Simulation summary

Compound, Symmetry, Case, experiment, Method, Remark, Result
Co2FeAl, Fm-3m, -3% biaxial strain in the (001) plane, -, EAM (force field), -, lowest optical phonon frequency at Γ (imaginary shown as negative) 192.2 cm^-1
SrCe₂PuAs₄, "P2/m, #10", -, -, r²SCAN+rVV10, -, Pu magnetic moment 4.84 μ_B
Li2TlCrF8, Cmmm, -, -, r²SCAN+SOC, -, spin magnetization μ₀M 0.25 T
Sc₃Zn₂In₃, "P6̄2m, #189", -, -, r²SCAN, -, first-neighbor distance r(Sc–Zn) 2.84 Å; first-neighbor distance r(Zn–In) 2.85 Å
LaRhTiO₆, "C2, #5", -, -, r²SCAN, -, number of electrons in occupied 5d states per La atom 1.0; VBM-referenced center of mass of the occupied La 5d partial DOS -3.45 eV; number of electrons in occupied 4f states per La atom 0.2; VBM-referenced center of mass of the occupied La 4f partial DOS -2.45 eV; number of electrons in occupied 4d states per Rh atom 6.7; VBM-referenced center of mass of the occupied Rh 4d partial DOS -4.10 eV
CuTiO₂, "C2/m, #12", -, -, r²SCAN+U, -, average volume per atom 12 Å³/atom
Zn2SnSe4, I-4, Sb on Sn's site, -, DD-RSH-CAM, -, transition level ε(+1/0) measured from the VBM 1.53 eV; transition level ε(+1/0) measured down from the CBM 0.61 eV; transition level ε(0/-1) measured from the VBM 1.89 eV; transition level ε(0/-1) measured down from the CBM 0.25 eV
3R-WSe2, R3m, at 300 K, -, r²SCAN+rVV10, -, wavenumber below which modes carry 50% of the heat in a polycrystal with 100 nm grains 82 cm^-1; wavenumber below which modes carry 90% of the heat in a polycrystal with 100 nm grains 124 cm^-1
Cu2ZnSnS4, P-42m, holes, -, r²SCAN+SOC, "The undoped crystal's own electrons and holes change the coefficient by 10 μV/K or more up to 10¹⁸ per cm³ at 300 K, up to 10²⁰ at 600 K and up to 10²⁰ at 900 K, and the second set's often at heavier doping and lower temperature too. Those values, of which some even have their sign reversed, hang on the gap, and on giving electrons and holes the same relaxation time. r2SCAN usually makes a gap too narrow. HSE06 gives these bands a gap of 0.98 eV", (S²σ/τ)_max at T = 300 K 14 ×10¹⁰ W/(m K² s); (S²σ/τ)_max at T = 600 K 44 ×10¹⁰ W/(m K² s); (S²σ/τ)_max at T = 900 K 72 ×10¹⁰ W/(m K² s)
La₄Bi₂S₉, "Pnma, #62", interstitial hydrogen, -, HSE06, -, transition level ε(+1/-1) measured from the VBM 1.03 eV; transition level ε(+1/-1) measured down from the CBM 0.68 eV
BaSrMgH6, P3m1, -, -, r²SCAN, -, calculated VBM–CBM gap 3.4 eV
Sr₃Cu₁₁, "Immm, #71", -, -, r²SCAN, -, average Bader charge of Sr 1.34 e; average Bader charge of Cu -0.37 e
Ag₃(AsO₄)₂, "P2₁/c, #14", -, -, r²SCAN, -, average volume of silver atoms by Bader partitioning 16.7 Å^3; average volume of arsenic atoms by Bader partitioning 7.8 Å^3; average volume of oxygen atoms by Bader partitioning 13.8 Å^3
Ca₃Pd₂Au, "Cmmm, #65", -, -, r²SCAN, -, "CIELAB lightness 85; color coordinate a* 2; CIELAB b* 13; CIE 1976 a,b chroma 13"
Sc₂ZrZnN, "P4/mmm, #123", -, -, r²SCAN, -, ρλ product along [001] 14.43 10⁻¹⁶ Ω m²
Y11In6Si4, I4/mmm, -, -, r²SCAN, -, first-neighbor distance r(Y–Si) 2.82 Å; NN In–In separation 2.94 Å; first-neighbor distance r(Y–In) 3.08 Å
Sr₃ScRhO₆, "R3̄c, #167", -, -, r²SCAN, -, bulk modulus B_0 124 GPa
V₃Si on GaN(101̄0), -, -, -, r²SCAN, -, specific interface energy γ_i 1.96 J/m2
Zr₆CuAu, "Pm3̄, #200", -, -, r²SCAN, -, ħω_p 3.82 eV; RMS Fermi velocity 3.04 ×10⁵ m/s; product of electrical resistivity ρ and carrier mean free path λ 11.9 ×10⁻¹⁶ Ω m²
gamma-triphosphorus pentanitride, -, -, -, r²SCAN, -, modulus of rigidity (G) 129 GPa; elastic modulus (E) 299 GPa
Ba₄MgTe₅, "R3̄m, #166", -, -, mBEEF, -, directional harmonic mean hole mass ⟨1/m_h*⟩⁻¹ 0.667 m0
MnGa, "P2₁3, #198", on the lattice of MnSi, -, PBEsol+DMFT, -, largest paramagnetic-state d-shell local moment at long times 1.716 μ_B; largest instantaneous d-shell moment m_inst 2.510 μ_B; mass enhancement factor 3.908
TbNiSi2, Cmcm, -, -, r²SCAN, -, elongation ratio of the Wulff shape 1.14; Wulff shape flatness 1.004; percentage of total facet area from the dominant form in the equilibrium morphology 47 %; area-weighted mean surface energy from the Wulff construction 1.54 J/m2; formation energy ΔE_f for a 5 nm crystallite -0.694 eV per atom; Wadell sphericity of the Wulff polyhedron 0.95
Ti₂Ta₂Ir, "I4/mmm, #139", -, -, r²SCAN, -, formation energy from the elements -0.4 eV per atom
Ti₆Zn₅Sn, "Cmmm, #65", -, -, r²SCAN, -, magnitude of the Ti spin magnetic moment with spin-orbit coupling 0.81 μ_B
santarosaite (copper metaborate), -, -, -, "r²SCAN, Reuss's bound at 300 K", -, r2SCAN-calculated K_Reuss at 300 K 181.9 GPa
Y₃CoNi, "C2/m, #12", -, -, r²SCAN, -, largest local spin moment inside an integration sphere 1.32 μ_B
TiTa₅Ru₆, "Immm, #71", -, -, r²SCAN, -, resistivity–mean free path product along the worst axis 16.3 ×10⁻¹⁶ Ω m²
manganese monosilicide (MnSi), "P4/mmm, #123", -, "MnSi (cubic, P213): density = 5.9 g/cm³", r²SCAN, -, crystallographic density D_x 5.84 g/cm3; ΔE vs. competing phases 128 meV atom⁻¹; cohesive energy E_c 4.15 eV per atom; total DOS at the Fermi energy 0.28 per eV per atom
MgCdSi₂As₄, "I4̄, #82", arsenic-site vacancy, -, r²SCAN with HSE06 band edges, -, 300 K emission peak width (FWHM) for capture of a CBM electron by the 0 charge state 0.30 eV
Ti₁₀RhSb₅, "I422, #97", -, -, r²SCAN, -, "CIELAB lightness 72; color coordinate a* 5; CIELAB b* -1; CIE 1976 a,b chroma 5"
Sc2InSi, P21/m, -, -, r²SCAN, -, formation energy from the elements -0.6 eV per atom